Calculated properties

Ba2O15Sr3Ta4 (P3m1) / DFT-r2SCAN (remark: doubtful: the cell and its end members may not have kept one structure) / energy of mixing from Ba5Ta4O15 and Sr5Ta4O15 in the P-3m1 structure: 3.690 meV/atom
InF3 (R-3c), electrons / HSE06+SOC / Seebeck coefficient at 600 K (doping 1e+18 per cm³): -493 μV/K / Seebeck coefficient at 600 K (doping 1e+19 per cm³): -298 μV/K / Seebeck coefficient at 600 K (doping 1e+20 per cm³): -124 μV/K